First-principles data

Formula	Symmetry	Theory	Result
Bi2RuScO6	P4/mmm	DFT-r2SCAN	unit cell volume 128.1 Å³; number of atoms in the cell 10; volume per atom 12.81 Å³
Pd8InBi2	Immm	DFT-r2SCAN	volume of the unit cell 389.4 Å³; number of atoms in the cell 22; volume per atom 17.70 Å³
LiAs3O8	C2/m	r2SCAN+rVV10	volume of the conventional unit cell (Z = 2) 263.5 Å³
C3H3S2I	P21/m	r2SCAN+D4	unit cell volume (Z = 2) 308.2 Å³; volume per atom 17.12 Å³
SbO2 (antimony(III,V) oxide)	P42/mnm	DFT-r2SCAN	cell volume V (6 atoms) 81.48 Å³
FePO4	Fddd	DFT-r2SCAN	unit cell volume (96 atoms) 2225 Å³; volume per atom 23.18 Å³
TiTaMo	I4mm	DFT-r2SCAN	unit cell volume (6 atoms) 100.3 Å³; volume per atom 16.72 Å³
LaPtPd4	Cmmm	MACE-MPA-0 (machine-learned potential)	unit-cell volume 229.4 Å³; number of formula units Z 2; volume per atom 19.12 Å³
In3Bi3Te5Se	Cm	DFT-PBEsol	unit-cell volume 774.5 Å³; number of atoms in the cell 24
Zr4C2SbP	P-6m2	PET-OMat-S (machine-learned potential)	cell volume V 135.3 Å³; number of formula units Z 1
Co2Pt	P-3m1	DFT-PBEsol	volume of the conventional unit cell 36.83 Å³; number of formula units Z 1
BaHf4Se8	R-3m	r2SCAN+rVV10	unit cell volume (hexagonal axes) 1133 Å³; number of atoms in the cell 39; volume per atom 29.06 Å³
rock-salt ferrous oxide	-	DFT-r2SCAN	volume of the unit cell (Z = 4) 77.52 Å³
Ba2Zr7O16	P63/m	DFT-r2SCAN	cell volume V (50 atoms) 659.0 Å³; volume per atom 13.18 Å³
SrMg2Zn2	I4/mmm	DFT-r2SCAN	volume of the unit cell (10 atoms) 240.3 Å³
HfTi2ZrO8	P422	DFT-PBEsol	cell volume V (12 atoms) 124.2 Å³
InAl3BN5	Cm	DFT-r2SCAN	conventional cell volume 205.4 Å³; number of atoms in the cell 20
TlAgZrTe3	Cmc21	DFT-r2SCAN	conventional cell volume 729.1 Å³; number of atoms in the cell 24; volume per atom 30.38 Å³
LaFeSi	P4/nmm	MACE-MPA-0 (machine-learned potential)	cell volume V (6 atoms) 117.2 Å³
Au3Mg2Zn	P-3m1	DFT-PBEsol	volume of the conventional unit cell (6 atoms) 99.16 Å³
SrHfNbVO8	Cm	DFT-HSE06	volume of the unit cell (Z = 2) 389.6 Å³
CaTiO3 (calcium titanium oxide)	R-3	DFT-PBE	unit cell volume (hexagonal axes, 30 atoms) 373.5 Å³; volume per atom 12.45 Å³
CsGeI2Br	Fmmm	PET-OMat-S (machine-learned potential)	cell volume 1640 Å³; number of formula units Z 8; volume per atom 41.00 Å³
La3P2	P-3m1	r2SCAN+rVV10	conventional cell volume 158.9 Å³; number of formula units Z 1